Computed values

* Ba7Ga(BO3)6 [R-3]: r²SCAN conventional cell volume (hexagonal axes) 1410 Å³, number of atoms in the cell 96
* FeRu3 [C2/m]: PBEsol (remark: not the ground state) cell volume 101.9 Å³, number of formula units Z 2
* ordered Rb0.5K0.5AgCl3 [P-1]: PBEsol unit cell volume (10 atoms) 287.6 Å³
* CoPtSi4 [R-3m]: r2SCAN+rVV10 cell volume (hexagonal axes, 18 atoms) 252.8 Å³
* Cs2Hf2O5 [C2/m]: r²SCAN unit cell volume (18 atoms) 365.6 Å³
* Y2Ni2Sn [P2/m]: r²SCAN unit cell volume 101.1 Å³, number of atoms in the cell 5, volume per atom 20.21 Å³
* ErVS4 [I41/amd]: SevenNet-l3i5 (machine-learned potential) unit cell volume 579.3 Å³, number of atoms in the cell 24, volume per atom 24.14 Å³
* MgSnSb2 [Ima2]: PBE+D3 unit cell volume 440.9 Å³, number of formula units Z 4, volume per atom 27.56 Å³
* ordered Cd0.5Hg0.5Te [P3m1]: PBEsol unit cell volume (4 atoms) 137.8 Å³
* Nb3HfCN3 [I4mm]: PBEsol volume of the unit cell 173.9 Å³, number of formula units Z 2, volume per atom 10.87 Å³
* beta-HgS [F-43m]: PET-OMAD-S (machine-learned potential) volume of the unit cell 202.6 Å³, number of formula units Z 4
* HfNb2S9 [P21/m]: vdW-DF-cx conventional cell volume 435.8 Å³, number of formula units Z 2
* Hg5Zn2Te7 [R-3m]: r²SCAN unit cell volume (hexagonal axes) 1133 Å³, number of atoms in the cell 42
* ThPa3Co4Sn4 [P-43m]: r²SCAN volume of the conventional unit cell (Z = 1) 260.3 Å³, volume per atom 21.69 Å³
* ordered Sr0.75Ca0.25Se2 [P2]: HSE06 volume of the conventional unit cell 343.2 Å³, number of atoms in the cell 12, volume per atom 28.60 Å³
* C18H28FeN14O2Se2 [P-1]: r2SCAN+rVV10 unit-cell volume (65 atoms) 620.8 Å³
* MgVO2 [P4/mmm]: r2SCAN+U cell volume V 39.04 Å³, number of formula units Z 1
* NiCu3 [I4/mmm]: EAM (force field) conventional cell volume 92.87 Å³, number of formula units Z 2, volume per atom 11.61 Å³
* NiInHfTe2 [Pmna]: r²SCAN cell volume V (Z = 4) 526.8 Å³
* wurtzite MgS [P63mc]: PET-OMAD-S (machine-learned potential) unit cell volume (4 atoms) 90.14 Å³, volume per atom 22.54 Å³
* LuGaO3 [Imma]: HSE06 volume of the conventional unit cell (20 atoms) 218.7 Å³
* SnZn2HgS4 [P-42m]: HISS+SOC unit cell volume 191.6 Å³, number of formula units Z 1, volume per atom 23.95 Å³
* In2GaSe2S2 [P3m1]: PBE+D3(BJ) cell volume V 178.4 Å³, number of atoms in the cell 7, volume per atom 25.48 Å³
* BaLuP2O8 [P-3m1]: r2SCAN+D4 unit-cell volume (Z = 1) 186.1 Å³, volume per atom 15.51 Å³